Compound  Symmetry  Case  Method  Remark  Valence band maximum below the vacuum level [eV]
Cl3NPr4S3(11-20) surface  P6_3mc, No. 186  terminated by Cl (out of PrSCl), with PrS (out of PrSCl) and Pr2NSCl beneath, from the bulk band edges  DFT-HSE06  4f levels left out  6.41
CKNS(010) surface  Pbcm, No. 57  6.6 Å slab  HSE06@PBE  -  6.86
Nd3TaO7 (neodymium tantalum oxide)  C222_1, No. 20  (110) facet, O-terminated, with 2 O beneath, from the bulk band edges  DFT-HSE06  4f levels left out  6.82
PbSnTe2  P4/mmm  (001) surface, ending in PbTe over SnTe, from the bulk band edges  r²SCAN+rVV10  -  3.62
Sr3Mg2Cu2P4 (strontium magnesium copper phosphide)  P-3m1, No. 164  (0001) facet, Mg-terminated, with P beneath, from the bulk band edges  DFT-r2SCAN  -  2.61
ZnThF6 (zinc thorium fluoride)  R-3m, No. 166  (10-14) facet  DFT-r2SCAN  -  8.69
LaCuTeSe  P21/c  (112) surface, ending in La2CuTeSe over Se, from the bulk band edges  r²SCAN+rVV10  -  4.33
CFeNa3O7P(001) surface  P2_1/m, No. 11  NaO-terminated, with C and O beneath, from the bulk band edges  r²SCAN+U  -  3.31